RuPt2Al3 (P4/mmm) by r²SCAN → interband ε2 at 0.5 eV 48, interband ε2 at 0.75 eV 21, interband ε2 at 1 eV 19, interband ε2 at 1.25 eV 22, interband ε2 at 1.5 eV 17, interband ε2 at 2 eV 15
Sr₂NiRh₃Ga₄ (P4̄m2) by r²SCAN → interband ε2 at 3 eV 8.7, interband ε2 at 5 eV 3.7
MgZnTe₂ (I4̄2d), Te_Zn center by r2SCAN+rVV10 with HSE06 band edges → (−/2−) thermodynamic transition level above the valence band edge 1.68 eV, (−/2−) thermodynamic transition level below the conduction band edge 1.11 eV
NaCa4GaAs2Te3 (P21/c), (203) surface by r2SCAN+rVV10 → surface energy per unit area 0.47 J/m^2
Mo₂C (Pbcn) by r²SCAN → rms atomic displacement of molybdenum per Cartesian direction at 0 K 0.032 Å, rms atomic displacement of carbon per Cartesian direction at 0 K 0.051 Å
YPtB₄ (I4/mmm) by r²SCAN → elastic stiffness constant C11 429 GPa, elastic stiffness constant C12 107 GPa, elastic stiffness constant C13 82.2 GPa, elastic stiffness constant C33 465 GPa, elastic stiffness constant C44 95.3 GPa, elastic stiffness constant C66 122 GPa
Rb2NaNiBr6 (R-3m) by HSE → theoretical energy gap 0.00 eV
Ba₂CaB₆O₁₂(101̄4) surface (R3̄c), top layer O (out of BaO), then Ba (out of BaO) and B, from the bulk band edges by r²SCAN → surface ionization energy 7.02 eV
Ba₃MgTa₂O₉ (P3̄m1) by r²SCAN → average vibrational frequency of the barium atoms 111 1/cm, average vibrational frequency of the magnesium atoms 304 1/cm, average vibrational frequency of the tantalum atoms 183 1/cm, average vibrational frequency of the oxygen atoms 407 1/cm
Ni2IrSn4 (R-3m) by r²SCAN → Fermi-level density of states 0.37 per eV per atom
CdTe/Zn0.1875Cd0.4375Mg0.375Te on CdTe(001) by HSE06 with spin–orbit coupling → conduction-band edge of Zn₀.₁₈₇₅Cd₀.₄₃₇₅Mg₀.₃₇₅Te above that of CdTe 0.364 eV, valence-band edge of CdTe above that of Zn₀.₁₈₇₅Cd₀.₄₃₇₅Mg₀.₃₇₅Te 0.204 eV, theoretical Eg(CdTe) 1.27 eV, theoretical Eg(Zn₀.₁₈₇₅Cd₀.₄₃₇₅Mg₀.₃₇₅Te) 1.83 eV
BaAg2P2 (I4/mmm) by r²SCAN → principal EFG component Vzz at the Ba site 1.25 ×10²¹ V/m², Ba-site field-gradient asymmetry parameter 0.00, magnitude of CQ(Ba) 7.12 MHz, highest zero-field quadrupole resonance frequency of the Ba nuclei 3.56 MHz, principal EFG component Vzz at the Ag site -0.42 ×10²¹ V/m², Ag-site field-gradient asymmetry parameter 0.00
Rb4La3SbS8 (R-3m) by r2SCAN+rVV10 → electron density-of-states effective mass 1.4 m₀, effective density of states at the conduction band edge at 300 K 4.2e+19 cm^-3, energy of the next conduction band above the lowest one 0.00 eV, mh 1.4 m₀, valence band DOS mass 5.6 m₀, NV (300 K) 3.4e+20 cm^-3
In₂Cr₂O₇(100) surface (Cc) by r²SCAN → surface energy per unit area 0.89 J/m^2
NaFe₂GeN(112) surface (Cmcm) by r²SCAN → work function 4.02 eV
Cu₃FeO₆ (Cmmm) by r2SCAN+U → mean net atomic charge of Cu from Bader analysis 1.37 e, mean net atomic charge of Fe from Bader analysis 1.94 e, mean net atomic charge of O from Bader analysis -1.01 e
TiAu₂ (I4/mmm), (100) plane strained biaxially by +2.4% by mBEEF → N(E) within ~0.2 eV of EF 0.441 states/eV per atom, avg. Fermi velocity vF 3.472 10⁵ m/s, spin polarisation near the Fermi level 41.04 %, maximum spin magnetic moment on a single atom 0.500 Bohr magnetons
Na₃Sr₃Sb₂As (P6̄2m) by r2SCAN+rVV10 → principal EFG component Vzz at the As site -2.14 ×10²¹ V/m², As-site field-gradient asymmetry parameter 0.00, magnitude of CQ(As) 16.1 MHz, highest zero-field quadrupole resonance frequency of the As nuclei 8.04 MHz
olivine-type Mg₂SiSe₄, Eu_Mg center, 4c position, (x, y, z) = (0.23, 0.25, 0.49), growth chemical potentials minimizing the defect's E_form by r2SCAN with HSE06 band edges → defect formation energy with EF halfway between the VBM and CBM 0.71 eV
ZnGa₂S₄ (P3̄m1) by PBEsol+D3(BJ) (remark: doubtful: it includes the strain energy of another functional's geometry) → formation energy from the elements -0.71 eV/atom
ZnIn2SnAs4 (I-42m) by r2SCAN+rVV10 → B/G 1.97, longitudinal sound velocity vL 4.32 km s⁻¹, transverse sound velocity 2.38 km s⁻¹, average speed of sound 2.65 km s⁻¹, Debye temperature (ΘD) 265 K, glass limit of κ_lat 0.57 W/m·K
CaLa5Y6 (C2/m) by r²SCAN → atomization energy per atom 3.83 eV/atom, ρ 4.88 g/cc
La6Mg2CoN (I4/m) by r²SCAN → mean atomic volume 30.1 Å^3/atom
La₂PdZn₃Al₄ (P4̄m2) by r²SCAN → lightness (L*) 80, color coordinate a* 0.00, color parameter b* 3, chroma (C*ab) 3